Calculated properties

Cr1 O24 P6 W3 (P1, No. 1) / r2SCAN+U / C24 14.5 GPa / C25 12.9 GPa / C26 -2.8 GPa / C34 -1.8 GPa / C35 5.9 GPa / C36 -0.1 GPa
Mg1 Rh3 Sc2 (P-3m1, No. 164) / r2SCAN / imaginary part of the dielectric constant due to interband transitions at 3 eV 7.9 / imaginary part of the dielectric constant due to interband transitions at 5 eV 13